[r²SCAN] rock-salt MgSe (Fm-3m), (210) surface, ending in half a plane of MgSe over MgSe, from the bulk band edges: surface electron affinity = 3.01 eV
[HSE] Rb2UO4 (I4/mmm, No. 139), (001) surface plane, top layer Rb, then O, from the bulk band edges: surface electron affinity = 0.74 eV
[HSE] HfTiO4 (P-1), (010) surface, ending in O over O and Ti, from the bulk band edges: surface electron affinity = 3.77 eV
[HSE] HoAl3(BO3)4 (R32), (11-23) surface, ending in O over 2 O, O and Ho, from the bulk band edges (remark: 4f levels left out): surface electron affinity = 1.06 eV
[rev-vdW-DF2] TiS2, two-dimensional structure, using the HfS2 cell parameters: electron affinity = 5.94 eV
[rev-vdW-DF2] Pb5S3Se2 (I4/mmm, No. 139), (110) surface plane, film 12.0 angstroms in thickness: surface electron affinity = 3.30 eV
[HISS] Mg2ZnN2 (C2/m, No. 12), (100) surface plane, film 13.9 angstroms in thickness: surface electron affinity = 3.03 eV
[r²SCAN] Li2CaGeO4 (I-42m, No. 121), (100) surface plane, top layer 2 O, then Li2CaGe, from the bulk band edges: surface electron affinity = 2.92 eV
[r²SCAN] La5Gd3O12 (P1), (01-1) surface, ending in LaO2 over LaGdO2 and O, from the bulk band edges: surface electron affinity = 0.52 eV
[r²SCAN] AlMo4S8 (F-43m, No. 216), (111) surface plane, top layer Al, then S, from the bulk band edges: surface electron affinity = 5.68 eV
[r2SCAN+U] TiTaO4 (I41md, No. 109), (110) surface plane, top layer 2 O, then TiTa, from the bulk band edges: surface electron affinity = 4.21 eV
[r2SCAN+rVV10] Sr3SbP (Pnma, No. 62), (100) surface plane, top layer 2 Sr, then Sb, from the bulk band edges: surface electron affinity = 1.09 eV
[HSE] Ba3SrF8 (I4/mmm, No. 139), (112) surface plane, top layer F, then 3 F, from the bulk band edges: surface electron affinity = 0.25 eV
[HSE] TlAlBr4 (P2/c, No. 13), (001) surface plane, top layer a half-occupied layer of Tl, then Br, from the bulk band edges: surface electron affinity = 1.93 eV
[HSEsol] BaSrCdAs2 (Cmc21, No. 36), (100) surface plane, film 6.7 angstroms in thickness: surface electron affinity = 3.05 eV
[r2SCAN+D4] LuOBr, two-dimensional structure, 2L, θ = 180°, Br atop O: electron affinity = 3.21 eV
[r²SCAN] Cu2ZrTe2Se (C2/m, No. 12), (100) surface plane, top layer Cu, then TeSe, from the bulk band edges: surface electron affinity = 4.26 eV
[HSE] Pb2Se5 (P1), (100) surface, ending in 2 Se over Se, from the bulk band edges: surface electron affinity = 4.76 eV
[HSE] CaZnAs (C2/m), (001) surface, 12.7 Å film: surface electron affinity = 2.34 eV
[r²SCAN] AlAsO4 (I-4, No. 82), (100) surface plane, top layer O, then O and AlAs, from the bulk band edges: surface electron affinity = 5.12 eV
[GGA-PBEsol] Pb4SnSSe4 (C2/m, No. 12), (100) surface plane, film 12.3 angstroms in thickness: surface electron affinity = 4.02 eV
[HSE12] WMo2Se4Te2, two-dimensional structure (remark: doubtful): electron affinity = 3.82 eV
[HSE] MgNbF6 (C2/m, No. 12), (11-1) surface plane, top layer a half-occupied layer of F, then F, from the bulk band edges: surface electron affinity = 4.07 eV
[r2SCAN+D3(BJ)-ATM] In3Ga2P4Sb (Cm, No. 8), (010) surface plane, film 8.2 angstroms in thickness: surface electron affinity = 3.88 eV